{"formula": "Ag2Ga2Se3S", "sg": "C2, no. 5", "case": "gallium vacancy", "xc": "r2SCAN with HSE06 band edges", "zero-phonon line for electron capture in charge state 0 [eV]": 0.91, "E_rel (e⁻ capture at q = 0) [eV]": 0.11, "peak emission energy Eem for electron capture at charge 0 (if radiative) [eV]": 0.80, "photoluminescence linewidth at 300 K for recombination of a conduction-band electron with the defect in charge state 0 [eV]": 0.18}
{"formula": "MgCN2", "sg": "R-3m, no. 166", "case": "scandium dopant on a magnesium site", "xc": "r2SCAN with HSE06 band edges", "remark": "further charges may be stable", "zero-phonon line energy E_ZPL for capture of a hole by the defect with charge -1 [eV]": 3.69, "Franck-Condon shift dFC for capture of a hole by a center of charge -1 [eV]": 1.66, "mean phonon energy ħω for hole capture at q = -1 [meV]": 88, "lower bound on the Huang–Rhys factor S for hole capture in charge state -1": 18.9, "classical barrier for nonradiative hole capture in charge state -1 [eV]": 0.62, "luminescence band maximum for radiative capture of a hole by the defect with charge -1 [eV]": 2.03}
{"formula": "Lu3Ga5O12 garnet", "case": "zirconium dopant on a lutetium site", "xc": "r2SCAN with HSE06 band edges", "remark": "further charges may be stable", "zero-phonon line energy E_ZPL for capture of a hole by the defect with charge 0 [eV]": 4.45, "Franck-Condon shift dFC for capture of a hole by a center of charge 0 [eV]": 0.82, "mean phonon energy ħω for hole capture at q = 0 [meV]": 67, "lower bound on the Huang–Rhys factor S for hole capture in charge state 0": 12.2, "classical barrier for nonradiative hole capture in charge state 0 [eV]": 4.02, "luminescence band maximum for radiative capture of a hole by the defect with charge 0 [eV]": 3.63}
{"formula": "GaSe2", "sg": "P1", "case": "Sb on Se's site, site 1a at 0.4 0.49 0.43", "xc": "r2SCAN+rVV10 with HSE06 band edges", "zero-phonon line energy E_ZPL for capture of a hole by the defect with charge -1 [eV]": 1.00, "Franck-Condon shift dFC for capture of a hole by a center of charge -1 [eV]": 0.36, "mean phonon energy ħω for hole capture at q = -1 [meV]": 18, "lower bound on the Huang–Rhys factor S for hole capture in charge state -1": 20.6, "classical barrier for nonradiative hole capture in charge state -1 [eV]": 0.28, "luminescence band maximum for radiative capture of a hole by the defect with charge -1 [eV]": 0.64}
{"formula": "tetragonal garnet CaGeO3", "case": "calcium vacancy, 16f (0.12, 0.0, 0.25)", "xc": "r2SCAN with HSE06 band edges", "remark": "further charges may be stable", "zero-phonon line for electron capture in charge state -1 [eV]": 2.48, "E_rel (e⁻ capture at q = -1) [eV]": 1.18, "average phonon energy ⟨ħω⟩ for electron trapping at a defect of charge -1 [meV]": 59, "lower bound on the HR factor for electron capture at charge -1": 19.9, "classical electron capture barrier for charge state -1 [eV]": 0.36, "peak emission energy Eem for electron capture at charge -1 (if radiative) [eV]": 1.30}
{"formula": "H-LaBO3", "sg": "P21/m", "case": "Si on B's site", "xc": "r2SCAN with HSE06 band edges", "zero-phonon line energy E_ZPL for capture of a hole by the defect with charge -1 [eV]": 3.63, "Franck-Condon shift dFC for capture of a hole by a center of charge -1 [eV]": 1.40, "mean phonon energy ħω for hole capture at q = -1 [meV]": 67, "lower bound on the Huang–Rhys factor S for hole capture in charge state -1": 20.8, "classical barrier for nonradiative hole capture in charge state -1 [eV]": 0.89, "luminescence band maximum for radiative capture of a hole by the defect with charge -1 [eV]": 2.23}
{"formula": "SrMgZnF6", "sg": "P-31c", "case": "Sr vacancy", "xc": "r2SCAN with HSE06 band edges", "remark": "further charges may be stable", "zero-phonon line for electron capture in charge state -1 [eV]": 4.86, "E_rel (e⁻ capture at q = -1) [eV]": 1.69, "average phonon energy ⟨ħω⟩ for electron trapping at a defect of charge -1 [meV]": 62, "lower bound on the HR factor for electron capture at charge -1": 27.3, "classical electron capture barrier for charge state -1 [eV]": 1.48, "peak emission energy Eem for electron capture at charge -1 (if radiative) [eV]": 3.17}
{"formula": "SrZrF6", "sg": "Cmme", "case": "interstitial Zr", "xc": "r2SCAN with HSE06 band edges", "remark": "further charges may be stable", "zero-phonon line energy E_ZPL for capture of a hole by the defect with charge +3 [eV]": 4.37, "Franck-Condon shift dFC for capture of a hole by a center of charge +3 [eV]": 1.70, "mean phonon energy ħω for hole capture at q = +3 [meV]": 51, "lower bound on the Huang–Rhys factor S for hole capture in charge state +3": 33.2, "classical barrier for nonradiative hole capture in charge state +3 [eV]": 1.05, "luminescence band maximum for radiative capture of a hole by the defect with charge +3 [eV]": 2.67}
{"formula": "NaVO2F2", "sg": "P21, no. 4", "case": "chlorine dopant on an oxygen site, Wyckoff position 2a (0.22, 0.04, 0.56)", "xc": "r2SCAN with HSE06 band edges", "remark": "further charges may be stable", "zero-phonon line energy E_ZPL for capture of a hole by the defect with charge 0 [eV]": 2.56, "Franck-Condon shift dFC for capture of a hole by a center of charge 0 [eV]": 0.83, "mean phonon energy ħω for hole capture at q = 0 [meV]": 78, "lower bound on the Huang–Rhys factor S for hole capture in charge state 0": 10.6, "luminescence band maximum for radiative capture of a hole by the defect with charge 0 [eV]": 1.73}
{"formula": "WOF4", "sg": "I4, no. 79", "case": "oxygen vacancy", "xc": "r2SCAN+rVV10 with HSE06 band edges", "remark": "further charges may be stable", "zero-phonon line energy E_ZPL for capture of a hole by the defect with charge +1 [eV]": 3.17, "Franck-Condon shift dFC for capture of a hole by a center of charge +1 [eV]": 1.10, "mean phonon energy ħω for hole capture at q = +1 [meV]": 103, "lower bound on the Huang–Rhys factor S for hole capture in charge state +1": 10.7, "classical barrier for nonradiative hole capture in charge state +1 [eV]": 0.98, "luminescence band maximum for radiative capture of a hole by the defect with charge +1 [eV]": 2.07}
{"formula": "xenotime ErPO4", "case": "carbon dopant on an oxygen site", "xc": "r2SCAN with HSE06 band edges", "remark": "further charges may be stable", "zero-phonon line energy E_ZPL for capture of a hole by the defect with charge -1 [eV]": 4.19, "Franck-Condon shift dFC for capture of a hole by a center of charge -1 [eV]": 1.08, "mean phonon energy ħω for hole capture at q = -1 [meV]": 83, "lower bound on the Huang–Rhys factor S for hole capture in charge state -1": 13.0, "classical barrier for nonradiative hole capture in charge state -1 [eV]": 2.24, "luminescence band maximum for radiative capture of a hole by the defect with charge -1 [eV]": 3.11}
{"formula": "2H-MoS2", "sg": "P63/mmc", "case": "interstitial Al", "xc": "r2SCAN+rVV10 with HSE06 band edges", "remark": "further charges may be stable", "zero-phonon line for electron capture in charge state +2 [eV]": 1.02, "E_rel (e⁻ capture at q = +2) [eV]": 0.03, "peak emission energy Eem for electron capture at charge +2 (if radiative) [eV]": 0.99, "photoluminescence linewidth at 300 K for recombination of a conduction-band electron with the defect in charge state +2 [eV]": 0.09}
{"formula": "Cu2MgSiS4", "sg": "I-42m", "case": "N on S's site", "xc": "r2SCAN with HSE06 band edges", "remark": "further charges may be stable", "zero-phonon line for electron capture in charge state 0 [eV]": 2.20, "E_rel (e⁻ capture at q = 0) [eV]": 0.22, "average phonon energy ⟨ħω⟩ for electron trapping at a defect of charge 0 [meV]": 52, "classical electron capture barrier for charge state 0 [eV]": 4.50, "peak emission energy Eem for electron capture at charge 0 (if radiative) [eV]": 1.98, "photoluminescence linewidth at 300 K for recombination of a conduction-band electron with the defect in charge state 0 [eV]": 0.29}
{"formula": "Y4GeO8", "sg": "Pnma, no. 62", "case": "germanium interstitial", "xc": "r2SCAN with HSE06 band edges", "remark": "further charges may be stable", "zero-phonon line energy E_ZPL for capture of a hole by the defect with charge +3 [eV]": 2.53, "Franck-Condon shift dFC for capture of a hole by a center of charge +3 [eV]": 1.74, "mean phonon energy ħω for hole capture at q = +3 [meV]": 51, "classical barrier for nonradiative hole capture in charge state +3 [eV]": 0.09}
{"formula": "BaCuSi2P3", "sg": "P21/m, no. 11", "case": "silicon vacancy", "xc": "r2SCAN with HSE06 band edges", "remark": "further charges may be stable", "zero-phonon line for electron capture in charge state +2 [eV]": 0.68, "E_rel (e⁻ capture at q = +2) [eV]": 0.25, "average phonon energy ⟨ħω⟩ for electron trapping at a defect of charge +2 [meV]": 24, "lower bound on the HR factor for electron capture at charge +2": 10.0, "classical electron capture barrier for charge state +2 [eV]": 0.20, "peak emission energy Eem for electron capture at charge +2 (if radiative) [eV]": 0.44}
{"formula": "K2GeAs2", "sg": "Ibam, no. 72", "case": "germanium interstitial", "xc": "r2SCAN+rVV10 with HSE06 band edges", "zero-phonon line for electron capture in charge state +1 [eV]": 0.91, "E_rel (e⁻ capture at q = +1) [eV]": 0.22, "peak emission energy Eem for electron capture at charge +1 (if radiative) [eV]": 0.69, "photoluminescence linewidth at 300 K for recombination of a conduction-band electron with the defect in charge state +1 [eV]": 0.26}
{"formula": "Ba2WO3F4", "sg": "Cc, no. 9", "case": "oxygen vacancy, Wyckoff position 4a (0.06, 0.41, 0.18)", "xc": "r2SCAN with HSE06 band edges", "remark": "further charges may be stable", "zero-phonon line energy E_ZPL for capture of a hole by the defect with charge +1 [eV]": 3.66, "Franck-Condon shift dFC for capture of a hole by a center of charge +1 [eV]": 1.31, "mean phonon energy ħω for hole capture at q = +1 [meV]": 80, "lower bound on the Huang–Rhys factor S for hole capture in charge state +1": 16.5, "luminescence band maximum for radiative capture of a hole by the defect with charge +1 [eV]": 2.35}
{"formula": "Bi6GeTe10", "sg": "R-3m, no. 166", "case": "tellurium vacancy, Wyckoff 6c, x = 0, y = 0, z = 0.18", "xc": "r2SCAN+rVV10 with HSE06 band edges", "remark": "further charges may be stable", "zero-phonon line for electron capture in charge state +2 [eV]": 0.52, "E_rel (e⁻ capture at q = +2) [eV]": 0.17, "average phonon energy ⟨ħω⟩ for electron trapping at a defect of charge +2 [meV]": 11, "lower bound on the HR factor for electron capture at charge +2": 15.9, "classical electron capture barrier for charge state +2 [eV]": 0.18, "peak emission energy Eem for electron capture at charge +2 (if radiative) [eV]": 0.35}